Crystal  Space group  Functional  Remark  Result
Fe3Ni12Cu  P4/mmm  DFT (r2SCAN)  -  energy above hull 10 meV/atom; cohesive energy 4.70 eV/atom; states at Fermi level 0.62 per eV per atom; unenhanced Sommerfeld coefficient 23.5 mJ/(mol K²); density 8.98 g/cm³
LaCu4Ga8  I4/mmm  DFT (r2SCAN)  -  energy above hull 77 meV/atom; cohesive energy 3.48 eV/atom; states at Fermi level 0.31 per eV per atom; unenhanced Sommerfeld coefficient 9.4 mJ/(mol K²); density 7.70 g/cm³
La3Pd4Ge4  Immm  DFT (r2SCAN)  -  isochoric heat capacity (50 K) 126 J/(mol K); isochoric heat capacity (100 K) 211 J/(mol K); isochoric heat capacity (200 K) 255 J/(mol K); isochoric heat capacity (298 K) 265 J/(mol K); isochoric heat capacity (600 K) 272 J/(mol K); isochoric heat capacity (1000 K) 274 J/(mol K)
aluminum magnesium silicon oxide glass (Al0.5Mg0.4Si0.1O1.35)  -  r²SCAN+rVV10  a learned potential made the glass  vibrational entropy at 300 K 1.74 k_B per atom; zero-point energy 86.7 meV/atom